First-principles data

PBE+D3(BJ) predicts that TaSbI (P3m1) has a unit cell volume of 77.15 Å³ and a number of atoms in the cell of 3.

r2SCAN meta-GGA predicts that indium(I) selenide (P-3m1) has a unit-cell volume of 82.20 Å³, a number of atoms in the cell of 3 and a volume per atom of 27.40 Å³.

HSE06 hybrid DFT predicts that LiAgB2Te4 (I-4) has a cell volume V (Z = 2) of 377.7 Å³.

DFT (PBEsol) predicts that La2AuAg3 (Pmm2) has a unit cell volume of 140.2 Å³ and a number of atoms in the cell of 6.

AM05 predicts that Ni4SeTe3 (P-6m2) has a conventional cell volume of 138.2 Å³, a number of atoms in the cell of 8 and a volume per atom of 17.28 Å³.

DFT (PBEsol) gives LiZnFeO3 (C2) (remark: doubtful: it relaxed to a cell whose proportions differ from the given one's by over 8%) a cell volume (Z = 2) of 109.6 Å³.

PET-OMat-S (machine-learned potential) gives Ir6SnGe (I-42m) a unit-cell volume (16 atoms) of 245.3 Å³.

DFT (PBEsol) predicts that K3Sr (Pm-3m) has a unit cell volume of 261.7 Å³ and a number of atoms in the cell of 4.

r2SCAN+rVV10 gives KBa2I5 (P2_1/c) a volume of the conventional unit cell (32 atoms) of 1376 Å³.

r2SCAN meta-GGA gives In2GaAlSb4 (P-4m2) a unit cell volume of 256.8 Å³ and a number of formula units Z of 1.

DFT (PBEsol) gives Pd12Te (R-3) a volume of the unit cell (hexagonal axes, Z = 3) of 583.0 Å³.

r2SCANh gives TlAg16Al15Se24S8 (P1) a unit cell volume of 1529 Å³ and a number of atoms in the cell of 64.

DFT (PBEsol) predicts that Bi2S2Se (Immm) has a cell volume V (10 atoms) of 294.4 Å³.

HSE06 hybrid DFT gives Cs2AgCl7 (I4/mmm) a unit cell volume of 660.9 Å³ and a number of formula units Z of 2.

r2SCAN meta-GGA predicts that LaIrSn (P-62m) has a volume of the conventional unit cell of 207.5 Å³, a number of atoms in the cell of 9 and a volume per atom of 23.06 Å³.

rVV10 predicts that Sc5Si3 (P6_3/mcm) has a conventional cell volume (Z = 2) of 314.9 Å³ and a volume per atom of 19.68 Å³.

DFT (PBEsol) predicts that Mn2Fe5Co (P3m1) has a unit cell volume (Z = 1) of 79.30 Å³.

TPSS predicts that barium platinate (P6_3/mmc) has a conventional cell volume (10 atoms) of 155.0 Å³.

r2SCAN meta-GGA gives BiMgAlS4 (P4/nnc) a unit-cell volume (28 atoms) of 643.4 Å³.

HSEsol predicts that In3Pt2 (C2/m) has a unit cell volume (Z = 2) of 195.1 Å³.

DFT (PBEsol) gives PdBiTe (P2_13) a unit cell volume (12 atoms) of 293.7 Å³ and a volume per atom of 24.48 Å³.

r2SCAN+D4 gives CdSb2 (P-3m1) a unit cell volume (Z = 1) of 83.25 Å³.

DFT (PBEsol) gives NiGeSTe (R3m) a unit cell volume (hexagonal axes, 12 atoms) of 216.1 Å³.

r2SCAN meta-GGA predicts that EuMnO3 (Pnma) has a unit cell volume of 224.8 Å³ and a number of atoms in the cell of 20.